First-principles data

We ran r2SCAN+rVV10 on Sr2AlO3Cl in P4/nmm and found that its net spin moment is 0.00 μ_B/atom. We ran r²SCAN on LiHgPdF6 in P42nm and found that its net spin moment is 0.11 μ_B/atom. When Br<sub>8</sub>Mn<sub>3</sub>Na<sub>2</sub> in #166 is calculated with r2SCAN+U+rVV10, the net spin moment is 0.00 μ_B/atom. We ran r2SCAN+rVV10 on Ta<sub>4</sub>Te<sub>4</sub>V in #55 and found that its net spin moment is 0.04 μ_B/atom.